compound & symmetry & functional & result & experiment \\
\hline
nickel monoaluminide & P2_13, cubic & the RPA on formation and cohesion (on PBEsol's orbitals) & E_f (RPA) -0.56 eV per atom & NiAl (Pm-3m): formation enthalpy -118 kJ/mol \\
Cs2SiF6 & Fm-3m & the RPA on formation and cohesion (on PBEsol's orbitals) & E_f (RPA) -3.34 eV per atom; E_coh (RPA) 4.37 eV per atom & formation enthalpy -2801 kJ/mol, or -3.226 eV/atom (298 K) \\